First-principles data

crystal & symmetry & case & functional & remark & formation energy (E$_F$ = E$_g$/2) [eV] \\
\hline
Ag2ZnSiTe4 & I-4 & Zn vacancy, in the growth that favours it most & r2SCAN+rVV10 with HSE06 band edges & further charges may be stable & -0.01 \\